formula, space group, functional, remark, result
Sr4NiPtZn2N2, I4/mmm, HSE06 hybrid DFT, -, conventional cell volume 438.3 Å³; number of formula units Z 2
trigonal YGa4AlAs6, "P3m1, no. 156", r2SCAN+D3(BJ), -, conventional cell volume (Z = 1) 288.7 Å³; volume per atom 24.06 Å³
tetragonal Ti4CuAg, "P4/mmm, no. 123", BEEF-vdW, -, conventional cell volume 99.30 Å³; number of atoms in the cell 6
cubic YNiSb, "F-43m, no. 216", DFT (PBEsol), -, conventional cell volume (Z = 4) 246.6 Å³
Ru7Rh, Fmm2, DFT (PBEsol), -, conventional cell volume 426.7 Å³; number of atoms in the cell 32
rhombohedral In2CTe, "R3m, no. 160", PET-MAD-S 1.6 (machine-learned potential), -, "conventional cell volume (hexagonal axes, Z = 3) 298.0 Å³; volume per atom 24.83 Å³"
monoclinic MgNb2RuSe6, "C2/m, no. 12", r2SCAN+rVV10, -, conventional cell volume (Z = 2) 427.0 Å³; volume per atom 21.35 Å³
V2SiMoC4, P3m1, PET-MAD-S 1.6 (machine-learned potential), -, conventional cell volume (8 atoms) 91.55 Å³; volume per atom 11.44 Å³
monoclinic TaAg2In, "P2/m, no. 10", r2SCAN meta-GGA, -, conventional cell volume (4 atoms) 74.24 Å³; volume per atom 18.56 Å³
orthorhombic W5Al, "Cmmm, no. 65", r2SCAN meta-GGA, -, conventional cell volume (Z = 2) 188.4 Å³
NaNO3, P4332, r2SCAN meta-GGA, -, conventional cell volume 489.6 Å³; number of formula units Z 4
Y3CuTe5, Pbam, r2SCAN meta-GGA, -, conventional cell volume (Z = 4) 1228 Å³
monoclinic Rb2PbCl4, "C2/m, no. 12", HSE06 hybrid DFT, doubtful: it relaxed to a cell whose proportions differ from the given one's by over 8%, conventional cell volume (Z = 2) 481.1 Å³; volume per atom 34.37 Å³
tetragonal Na2TaNbO6, "P4/mmm, no. 123", revPBE, -, conventional cell volume 127.8 Å³; number of formula units Z 1; volume per atom 12.78 Å³
Rh2Pd7, Fmmm, DFT (PBEsol), -, conventional cell volume 516.7 Å³; number of atoms in the cell 36
tetragonal BaPtIn3, "I4mm, no. 107", DFT-LDA, -, conventional cell volume 252.8 Å³; number of atoms in the cell 10
Pd2Tl3, P-3m1, r2SCAN meta-GGA, -, conventional cell volume (Z = 1) 111.2 Å³; volume per atom 22.24 Å³
orthorhombic Hf3AsN, "Cmcm, no. 63", r2SCAN meta-GGA, -, conventional cell volume 319.8 Å³; number of atoms in the cell 20
rhombohedral Mg2SnSiO6, "R3, no. 146", r2SCAN meta-GGA, -, "conventional cell volume (hexagonal axes, 30 atoms) 298.4 Å³"
cubic CaAg4Au, "F-43m, no. 216", r2SCAN meta-GGA, -, conventional cell volume (Z = 4) 472.1 Å³
tetragonal CsRh4Pd4Zn2As4, "P4/mmm, no. 123", r2SCAN+rVV10, -, conventional cell volume 268.6 Å³; number of atoms in the cell 15
orthorhombic V3Cr2, "Fmmm, no. 69", PET-OMat-S (machine-learned potential), -, conventional cell volume 251.7 Å³; number of formula units Z 4
orthorhombic SnGeO4, "P2_12_12, no. 18", DFT (PBEsol), -, conventional cell volume 126.6 Å³; number of formula units Z 2
orthorhombic Cu2SnS2Se, "Imm2, no. 44", PET-OMAD-S (machine-learned potential), -, conventional cell volume (Z = 2) 245.9 Å³